At the PBEsol level, Ga2AlSbAs2 (P3m1) shows a cell volume V of 150.0 Å³ and a number of formula units Z of 1.
According to LDA, MgZnSSe (R3m) has a cell volume V (hexagonal axes) of 535.1 Å³ and a number of formula units Z of 6.
According to r2SCAN, Y4IrIn (F-43m) has a cell volume V of 2564 Å³ and a number of atoms in the cell of 96.
According to AM05, MoTlO4 (Cmmm) (remark: doubtful: it relaxed to a cell whose proportions differ from the given one's by over 8%) has a cell volume V of 163.6 Å³ and a number of atoms in the cell of 12.